Calculated properties

Q: What does phonons alone in PBEsol, with the spins held in order, at 300 K give for Fe8Al3 (R-3m)?
A: The phonon-limited mean free path of electrons at 300 K is 9.6 nm and the phonon-limited resistivity at 300 K is 19.23 μΩ cm.